First-principles data

* InS [Pccn, #56]: PBE unit cell volume 452.0 Å³, number of atoms in the cell 16, volume per atom 28.25 Å³
* Ca4Zr3O10 [I4/mmm, #139]: HISS unit cell volume 472.5 Å³, number of formula units Z 2